r2SCAN predicts that Sr5Nb4O15 (P-3c1, trigonal) has a highest mode slope of 5.2 cm-1/GPa, a highest mode Gruneisen parameter of 0.80, a least Gruneisen parameter of modes from 50 cm-1 of 0.2 and a bulk modulus of 130 GPa.
r2SCAN gives CaPdIn2 (Cmcm, orthorhombic) a highest mode slope of 6.2 cm-1/GPa, a highest mode Gruneisen parameter of 2.13, a least Gruneisen parameter of modes from 50 cm-1 of 1.1 and a bulk modulus of 66 GPa.
r2SCAN predicts that YCr2Al20 (Fd-3m) has a highest mode slope of 7.0 cm-1/GPa, a highest mode Gruneisen parameter of 1.55, a least Gruneisen parameter of modes from 50 cm-1 of 0.6 and a bulk modulus of 93 GPa.
Experiment gives Mn2SiO4 (Pnma) a bulk modulus of 128 GPa (olivine, single crystal, 298 K, adiabatic). r2SCAN+U predicts that tephroite (dimanganese silicate) has a highest mode slope of 5.3 cm-1/GPa, a highest mode Gruneisen parameter of 0.71, a least Gruneisen parameter of modes from 50 cm-1 of -0.2 and a bulk modulus of 127 GPa.
r2SCAN gives SrCa(CO3)2 (Pmc21, orthorhombic) a highest mode slope of 4.8 cm-1/GPa, a highest mode Gruneisen parameter of 0.24, a least Gruneisen parameter of modes from 50 cm-1 of -3.3 and a bulk modulus of 76 GPa.
r2SCAN gives La2Zn6Ge3 (P-62m, hexagonal) a highest mode slope of 4.2 cm-1/GPa, a highest mode Gruneisen parameter of 1.44, a least Gruneisen parameter of modes from 50 cm-1 of 1.4 and a bulk modulus of 82 GPa.